Calculated properties

r2SCAN meta-GGA run on Ca4SbAsO (I4mm, tetragonal) finished: αe = 0.973, binding energy of the electron polaron = 32 meV, electron-polaron mass m_pol = 0.34 m0, Fröhlich α (holes) = 1.22, hole polaron stabilization energy = 40 meV, hole polaron effective mass = 0.57 m0
r2SCAN meta-GGA run on YNbO4 (P2/c, monoclinic) finished: αe = 3.23, binding energy of the electron polaron = 255 meV, electron-polaron mass m_pol = 4.4 m0, Fröhlich α (holes) = 3.20, hole polaron stabilization energy = 252 meV, hole polaron effective mass = 4.4 m0